Simulation summary

| formula | symmetry | case | method | result |
|---|---|---|---|---|
| PdAuAgIn | I$\bar{4}$m2, #119 | - | SevenNet-0 (machine-learned potential) | lowest optical phonon frequency at Γ (imaginary shown as negative) 68.64 cm-1 |
| CsIBr$_6$ | R$\bar{3}$m, #166 | - | SevenNet-l3i5 (machine-learned potential) | lowest optical phonon frequency at Γ (imaginary shown as negative) 17.90 cm-1 |
| Hf$_2$Mo | Cmcm, #63 | - | HSE06 | lowest optical phonon frequency at Γ (imaginary shown as negative) 77.06 cm-1 |
| Mg$_6$GaAl | P4/mmm, #123 | - | PBEsol | lowest optical phonon frequency at Γ (imaginary shown as negative) 99.97 cm-1; phonon-limited basal-plane resistivity at 300 K 6.895 μΩ-cm; phonon-limited electrical resistivity ρ$_c$ at 300 K 7.237 μΩ-cm; λ$_e$-ph 0.416; conduction-electron mean free path at 300 K 13.33 nm |
| K2NiF4-type Ca$_2$SiO$_4$ | I4/mmm, #139 | - | PET-OMat-S (machine-learned potential) | lowest optical phonon frequency at Γ (imaginary shown as negative) 194.0 cm-1 |
| Al3PtAu2 | P4/mmm | - | HSE06 | lowest optical phonon frequency at Γ (imaginary shown as negative) 32.22 cm-1 |
| MgCdGe$_2$As$_4$ | I$\bar{4}$, #82 | at p = 3 GPa | r²SCAN | lowest optical phonon frequency at Γ (imaginary shown as negative) 53.19 cm-1 |
| Cd4Mg2SSe4Te | C2/m, monoclinic | - | N12 | lowest optical phonon frequency at Γ (imaginary shown as negative) -59.67 cm-1 |